Simulation summary

Crystal & Symmetry & System & Theory & Electronic specific heat coefficient [mJ/(mol K²)] \\
\hline
Cu3Au-type TiIr$_3$ & - & P = 2 GPa & PBEsol+DMFT & 6.892 \\
GdCoBC & #9 & - & PBEsol+DMFT & 5.260 \\
Mo$_2$WVSe$_5$Te$_3$ & #6 & P = 3 GPa & PBEsol+DMFT & 10.87 \\
Co$_2$Zn$_2$Ni$_3$ & #160 & - & PBEsol+DMFT & 88.41 \\
BaLaTi2S5 & P4/mmm & - & PBEsol+DMFT & 11.124 \\
NbS & #194 & wurtzite input cell & PBEsol+DMFT & 6.006 \\
IrCo$_4$ & #139 & (001) slab, t$_{film}$ = 8.5 Å & PBEsol+DMFT & 151.20 \\
ordered Hf$_{0.75}$Ti$_{0.25}$GaSb & #107 & - & PBEsol+DMFT & 6.378 \\
Sc$_3$FeO & #221 & - & PBEsol+DMFT & 74.60 \\
TaVMn & #74 & - & PBEsol+DMFT & 11.277 \\
ordered Hf$_{0.5}$Ti$_{0.5}$N & #166 & - & PBEsol+DMFT & 2.178 \\
V$_2$CP MAX phase & - & - & PBEsol+DMFT & 5.212 \\